Computed values

formula  space group  system  theory  remark  result
BaAl2GeS6  P1  at 600 K  r²SCAN  -  frequency at 50% cumulative lattice thermal conductivity 39 1/cm; frequency at 90% cumulative lattice thermal conductivity 228 1/cm
strontium bismuth oxide (SrBi2O6)  P6_3/mcm  evaluated at temperature T = 300 K  r²SCAN  -  frequency at 50% cumulative lattice thermal conductivity 46 1/cm; frequency at 90% cumulative lattice thermal conductivity 164 1/cm
manganese zirconium tin oxide (MnZrSnO6)  P4_2nm  evaluated at temperature T = 300 K  r2SCAN+U  -  frequency at 50% cumulative lattice thermal conductivity 84 1/cm; frequency at 90% cumulative lattice thermal conductivity 210 1/cm
VSb3Se8  R-3m  evaluated at temperature T = 300 K  r2SCAN+rVV10  -  frequency at 50% cumulative lattice thermal conductivity 39 1/cm; frequency at 90% cumulative lattice thermal conductivity 88 1/cm
olivine-type Tm2ZnS4  -  evaluated at temperature T = 600 K  r²SCAN  -  frequency at 50% cumulative lattice thermal conductivity 31 1/cm; frequency at 90% cumulative lattice thermal conductivity 72 1/cm
vanadium rhodium arsenide (VRhAs)  Pnma  evaluated at temperature T = 300 K  r²SCAN  -  frequency at 50% cumulative lattice thermal conductivity 73 1/cm; frequency at 90% cumulative lattice thermal conductivity 160 1/cm
strontium gold arsenide (Sr2AuAs)  Fm-3m  evaluated at temperature T = 300 K  r2SCAN+rVV10  -  frequency at 50% cumulative lattice thermal conductivity 78 1/cm; frequency at 90% cumulative lattice thermal conductivity 128 1/cm
strontium yttrium cobalt oxide (Sr3YCoO6)  R-3c  evaluated at temperature T = 300 K  r2SCAN+U  -  frequency at 50% cumulative lattice thermal conductivity 74 1/cm; frequency at 90% cumulative lattice thermal conductivity 198 1/cm
Sr8N4S  F-43m  evaluated at temperature T = 300 K  r2SCAN+rVV10  -  frequency at 50% cumulative lattice thermal conductivity 37 1/cm; frequency at 90% cumulative lattice thermal conductivity 119 1/cm
LiNdP4N8  Pnma  evaluated at temperature T = 600 K  r²SCAN  -  frequency at 50% cumulative lattice thermal conductivity 73 1/cm; frequency at 90% cumulative lattice thermal conductivity 345 1/cm
SrAs2O6  P63/mcm  at 300 K  r²SCAN  -  frequency at 50% cumulative lattice thermal conductivity 87 1/cm; frequency at 90% cumulative lattice thermal conductivity 318 1/cm
sodium manganese oxide (Na4Mn2O5)  Fddd  evaluated at temperature T = 600 K  r2SCAN+U  -  frequency at 50% cumulative lattice thermal conductivity 95 1/cm; frequency at 90% cumulative lattice thermal conductivity 242 1/cm
ScPSe2S2  P-1  at 600 K  r2SCAN+rVV10  -  frequency at 50% cumulative lattice thermal conductivity 36 1/cm; frequency at 90% cumulative lattice thermal conductivity 104 1/cm
copper iron chromium selenide (CuFeCr4Se8)  F-43m  evaluated at temperature T = 600 K  r²SCAN  -  frequency at 50% cumulative lattice thermal conductivity 46 1/cm; frequency at 90% cumulative lattice thermal conductivity 91 1/cm
Sr2CaTe3  P-3m1  at 600 K  r2SCAN+rVV10  -  frequency at 50% cumulative lattice thermal conductivity 55 1/cm; frequency at 90% cumulative lattice thermal conductivity 92 1/cm
strontium calcium selenide (SrCa5Se6)  C2/m  evaluated at temperature T = 600 K  r2SCAN+rVV10  -  frequency at 50% cumulative lattice thermal conductivity 58 1/cm; frequency at 90% cumulative lattice thermal conductivity 122 1/cm
CaNi3(P2O7)2  P2_1/c  evaluated at temperature T = 600 K  r2SCAN+U  -  frequency at 50% cumulative lattice thermal conductivity 69 1/cm; frequency at 90% cumulative lattice thermal conductivity 203 1/cm
L12 Mn3Ir  -  evaluated at temperature T = 600 K  r²SCAN  These force constants put the top of the spectrum at 283 cm⁻¹, where frozen waves give 303, so the fit is doubtful  frequency at 50% cumulative lattice thermal conductivity 94 1/cm; frequency at 90% cumulative lattice thermal conductivity 213 1/cm
radium aluminum sulfide (RaAl4S7)  Pmn2_1  evaluated at temperature T = 300 K  r²SCAN  -  frequency at 50% cumulative lattice thermal conductivity 75 1/cm; frequency at 90% cumulative lattice thermal conductivity 311 1/cm
orthorhombic Bi2Se3  Pnma  evaluated at temperature T = 300 K  r2SCAN+rVV10  -  frequency at 50% cumulative lattice thermal conductivity 24 1/cm; frequency at 90% cumulative lattice thermal conductivity 82 1/cm
Sr5As2OSe  Cmc21  at 300 K  r2SCAN+rVV10  -  frequency at 50% cumulative lattice thermal conductivity 41 1/cm; frequency at 90% cumulative lattice thermal conductivity 141 1/cm
Y4TeSe5  C2/m  at 300 K  r2SCAN+rVV10  -  frequency at 50% cumulative lattice thermal conductivity 46 1/cm; frequency at 90% cumulative lattice thermal conductivity 126 1/cm
SrZnPF  P4/nmm  at 600 K  r²SCAN  -  frequency at 50% cumulative lattice thermal conductivity 62 1/cm; frequency at 90% cumulative lattice thermal conductivity 133 1/cm
La2MgHfO6  P21/c  at 600 K  r²SCAN  -  frequency at 50% cumulative lattice thermal conductivity 49 1/cm; frequency at 90% cumulative lattice thermal conductivity 178 1/cm
AgCuScF6  C2/c  at 300 K  r²SCAN  -  frequency at 50% cumulative lattice thermal conductivity 43 1/cm; frequency at 90% cumulative lattice thermal conductivity 232 1/cm
barium tantalum oxide (Ba2Ta2O7)  Cmcm  evaluated at temperature T = 600 K  r²SCAN  -  frequency at 50% cumulative lattice thermal conductivity 91 1/cm; frequency at 90% cumulative lattice thermal conductivity 371 1/cm
Sn3W(PO4)6  R3  evaluated at temperature T = 300 K  r²SCAN  -  frequency at 50% cumulative lattice thermal conductivity 52 1/cm
LaGeS3  P2_1/c  evaluated at temperature T = 300 K  r²SCAN  -  frequency at 50% cumulative lattice thermal conductivity 34 1/cm; frequency at 90% cumulative lattice thermal conductivity 82 1/cm
MnIn(BO3)2  P-1  evaluated at temperature T = 600 K  r2SCAN+U  -  frequency at 50% cumulative lattice thermal conductivity 87 1/cm; frequency at 90% cumulative lattice thermal conductivity 262 1/cm
ordered Ba0.2Ca0.8Se  C2/m  evaluated at temperature T = 300 K  r2SCAN+rVV10  -  frequency at 50% cumulative lattice thermal conductivity 52 1/cm; frequency at 90% cumulative lattice thermal conductivity 120 1/cm
InSiO3  P-31m  evaluated at temperature T = 600 K  r²SCAN  -  frequency at 50% cumulative lattice thermal conductivity 56 1/cm; frequency at 90% cumulative lattice thermal conductivity 174 1/cm
RbScO2  P63/mmc  at 600 K  r²SCAN  -  frequency at 50% cumulative lattice thermal conductivity 91 1/cm; frequency at 90% cumulative lattice thermal conductivity 277 1/cm